cubic ordered Ga0.25Al0.75As [P-43m, No. 215] was studied in AMSET without the carriers' screening of phonons (r2SCAN's bands fitted to HSE06's, with spin-orbit coupling), where its electron mobility at 600 K (AMSET) equals 273 cm² V⁻¹ s⁻¹, its maximum n-type power factor at 600 K (AMSET) equals 32.5 μW/(cm K²), its n-type Seebeck coefficient S (10¹⁹ cm⁻³, 600 K, AMSET) equals -236 μV K⁻¹, its maximum n-type thermoelectric figure of merit at 600 K for an assumed κL equals 0.59, its electron mobility μe at 600 K along the second-highest-mobility axis (AMSET) equals 273 cm² V⁻¹ s⁻¹ and its Fröhlich scattering rate for electrons in the pristine material at 600 K equals 27.7 per ps.